Crystal; Symmetry; Case; Theory; Remark; Result
Ca2Ag4Al3; Cmce, #64; -; r2SCAN; -; "plasma frequency 4.14 eV; rms Fermi velocity 5.92 ×10⁵ m/s; resistivity times mean free path 18.6 ×10⁻¹⁶ Ω m²; lowest plasma frequency 3.67 eV; highest plasma frequency 4.43 eV; resistivity times mean free path along best axis 17.1 ×10⁻¹⁶ Ω m²"
TaNiAs2; P-3m1; -; r2SCAN; -; "electrons per atom (filled shells, Ta 5d) 4.2; band centre from the Fermi level (filled shells, Ta 5d) -3.00 eV; electrons per atom (filled shells, Ni 3d) 8.8; band centre from the Fermi level (filled shells, Ni 3d) -2.41 eV; electrons per atom (filled shells, As 4s) 1.6; band centre from the Fermi level (filled shells, As 4s) -11.95 eV"
Sr2AgAu3As4; P-4m2; -; r2SCAN; -; "plasma frequency 3.76 eV; rms Fermi velocity 5.80 ×10⁵ m/s; resistivity times mean free path 21.9 ×10⁻¹⁶ Ω m²; lowest plasma frequency 2.39 eV; highest plasma frequency 4.29 eV; resistivity times mean free path along best axis 17.5 ×10⁻¹⁶ Ω m²"
YAuSi; P63/mmc, #194; Si 2p3/2 XPS peak; HSE06; -; binding energy from the Fermi level 98.87 eV
Mg3Cd5SbN; P4mm, #99; wavelength: 800, thickness: 10; r2SCAN, from the optical spectrum; -; plasma energy of the free electrons 4.44 eV
Ag2CdSiSSe3; Cm, #8; -; HSE06; doubtful: it includes the strain energy of another functional's geometry; formation energy -0.48 eV per atom
Ti12PdZn3; P4/mmm, #123; -; r2SCAN; -; states at the Fermi level 0.92 per eV per atom
tetragonal As4 Be2 Ge1 Sn1; I-4; Dy incorporated on the Sn sublattice; r2SCAN with HSE06 band edges; 4f levels left out; "transition level above valence band (0/-1) 0.03 eV; transition level below conduction band (0/-1) 1.28 eV"
SnRuTe; P21/c; (010) surface, ending in Sn over Te; r2SCAN; -; work function 4.70 eV
LaCuSb; P-6m2; -; PBEsol; -; lowest optical phonon at the zone centre (negative if imaginary) 46.84 cm⁻¹
SrRhSi2; R-3m, #166; -; r2SCAN; -; "absorption of a small sphere in water (400 to 700 nm) 24 μm²/μm³; absorption of a small sphere in water (700 to 1350 nm) 11 μm²/μm³"
ordered Ge0.3125Si0.6875; P1, #1; -; r2SCAN shifted to the HSE06 gap; -; "refractive index at 589 nm (at 37° from a) 3.96; refractive index at 589 nm (at 19° from b) 3.97; refractive index at 589 nm (nearly perpendicular to the ab plane) 3.98"
SrPd2SiAs; I4mm, #107; cell parameters taken from SrPd2SiP; HSE06; -; lowest optical phonon at the zone centre (negative if imaginary) 94.57 cm⁻¹
tilasite (CaMg(AsO4)F); -; Gd atom occupying a Ca lattice site (Gd_{Ca}); r2SCAN with HSE06 band edges; -; "unpaired electrons outside 4f shells (charge +1) 0.00; unpaired electrons outside 4f shells (charge 0) 1; unpaired electrons outside 4f shells (charge -1) 0.00"
Cr2MnFeN; P4/mmm, #123; -; r2SCAN; -; "permittivity at 633 nm (ε1) 7.0; permittivity at 633 nm (ε2) 21"
BaWS4(001) surface; P21/c, #14; outermost layer S, subsurface S and S; r2SCAN+rVV10; -; tensile surface stress averaged over directions 0.5 N/m
Ia-3 Dy2O3(110) on P-4m2 InGaSb2(112) [zincblende (110)]; -; -; r2SCAN+rVV10 with HSE06 band edges; 4f levels left out; "valence offset (film less substrate) -2.79 eV; conduction offset (film less substrate) 2.59 eV"
CaLaCu; I4mm, #107; -; r2SCAN+rVV10; -; "width of hyperbolic range 0.00 eV; mean interband ε2 from 800 to 2500 nm 36"
Na4PbGe2S6; C2, #5; -; r2SCAN; -; "electron density of states mass 0.95 m_e; effective density of conduction states at 300 K 2.3e+19 per cm³; distance to the next conduction band 0.78 eV; hole mass 1.1 m_e; hole density of states mass 2.2 m_e; effective density of valence states at 300 K 8.2e+19 per cm³"
Pd5AgZn6; Cmmm; -; r2SCAN; -; "mean Bader basin volume (Pd) 16.8 Å³; mean Bader basin volume (Ag) 16.4 Å³; mean Bader basin volume (Zn) 11.6 Å³"
HfMnRhNi; F-43m, #216; -; revTPSS; -; net magnetic moment 1.09 μB per atom
ZrV0.25Mn0.75P; Pnma, #62; random solid solution; r2SCAN; -; "mean sizes of spin moments in atomic spheres (Zr) 0.13 μB; mean sizes of spin moments in atomic spheres (Mn) 2.75 μB; mean sizes of spin moments in atomic spheres (V) 0.36 μB"
Ti5TaN6; C2/m, #12; -; r2SCAN; -; "colour CIELAB (L*) 92; colour CIELAB (a*) -5; colour CIELAB (b*) 29; colour CIELAB (C*) 30"
BiRuO4; C2/c, #15; -; HSE06; -; net magnetic moment 0.00 μB per atom